Computed values

monoclinic gallium oxide, Sn_Ga–In_Ga center | HSE06 | binding energy for Fermi level at the host's own trapped hole's level (positive means attraction) -0.01 eV | binding energy for Fermi energy at mid-gap (positive means attraction) -0.01 eV | binding energy for Fermi energy at the conduction band edge (positive means attraction) -0.01 eV | binding energy for neutral defects (positive means attraction) -0.01 eV
MoSi2C3 (space group P63mc) | PBEsol | lowest Γ-point phonon frequency excluding acoustic modes (imaginary reported as negative) 74.49 cm-1
triclinic LiCr5Si8O24 (space group P-1, no. 2) | r2SCAN+U+rVV10 | B0 56 GPa
orthorhombic ZnBeS2 (space group Pna2_1, no. 33) | r2SCAN | a-axis hole effective mass 0.88 m_0 | hole effective mass along b 0.95 m_0 | m*h,∥c 1.6 m_0
monoclinic nitrosyl fluoride (space group P2_1/m, no. 11) | optB86b-vdW | formation enthalpy -0.6 eV atom⁻¹
tetragonal Mg4Rh3 (space group I4/mmm, no. 139) | r2SCAN | unscreened free-carrier plasma energy ħω_p 5.72 eV | minimum unscreened plasma energy over polarizations 5.56 eV | lowest-energy plasmon 14.65 eV | plasmonic figure of merit −ε′/ε″ at 633 nm 0.44 | percentage of solar radiation absorbed by an opaque slab 36 % | luminous transmittance T_lum for a 10 nm thin film 34 %
Ag6PbF12 (space group R-3) | r2SCAN | total magnetic moment per atom 0.1 μ_B/atom
AgCuRuO4 (space group Imma) | r2SCAN+U | total magnetic moment per atom 0.3 μ_B/atom
orthorhombic NiPd2 (space group Immm, no. 71), (101)-oriented surface | r2SCAN | surface formation energy 1.6 J m-2
tetragonal Mn2Pt9In (space group P4/mmm, no. 123) | r2SCAN | worst-axis resistivity scaling figure of merit ρ0 × λ 12.8 ×10⁻¹⁶ Ω m² | transport spin polarisation 18 %
triclinic PuRuF6 (space group P-1, no. 2) | r2SCAN | energy above the hull (EAH) 103 meV per atom | cohesive energy per atom 4.80 eV atom⁻¹ | ρ 6.88 g/cc | formation energy per atom including spin-orbit coupling -2.935 eV atom⁻¹
triclinic KTlHg2Cl8 (space group P-1, no. 2) | r2SCAN+rVV10 | closest Hg–Cl contact distance 2.35 Å | closest Tl–Cl contact distance 2.48 Å | closest K–Cl contact distance 3.01 Å
Ca8Pd5Au (space group I-4) | r2SCAN | density of states at the Fermi level 0.42 per eV per atom
monoclinic Sr2AgIn2 (space group C2/m, no. 12) | r2SCAN | B0 36 GPa
monoclinic strontium amide (space group P2_1/c, no. 14) | r2SCAN | B0 26 GPa
Mn2PtB2 (space group Cmmm) | r2SCAN | formation enthalpy -0.4 eV atom⁻¹